First-principles data

NaLiTa2O6 (R3) | GGA-PBE | unit cell volume (hexagonal axes) 350.6 Å³ | number of formula units Z 3
Heusler Cu2NiSn | LAK | unit cell volume 229.8 Å³ | number of formula units Z 4
Mg2AgGaTe4 (I-42m) | r²SCAN | volume of the conventional unit cell (Z = 2) 515.1 Å³
ScNiSn (F-43m) | LDA | cell volume (12 atoms) 218.1 Å³
Sn3Se2O4 (C2) | GGA-PBE | conventional cell volume (18 atoms) 464.4 Å³
HgCdSeTe (R3m) | Stillinger-Weber (force field) | cell volume V (hexagonal axes) 368.0 Å³ | number of atoms in the cell 12 | volume per atom 30.67 Å³
CuC3NH4I (P-1) | rVV10 | unit cell volume (20 atoms) 252.8 Å³
BaCdH4F8 (F222) | HSE | cell volume V (Z = 4) 707.4 Å³
TcGa2Ge (Cmce) | r2SCAN+rVV10 | volume of the unit cell 579.2 Å³ | number of formula units Z 8 | volume per atom 18.10 Å³
In5GaSe6 (Cm) | PET-OMAD-S+D3(BJ) (machine-learned potential) | cell volume V 637.4 Å³ | number of atoms in the cell 24
BiScTe3 (R3m) | r²SCAN | conventional cell volume (hexagonal axes) 501.1 Å³ | number of formula units Z 3 | volume per atom 33.41 Å³
ScB5N6 (P-6m2) | rVV10 | unit cell volume (12 atoms) 122.5 Å³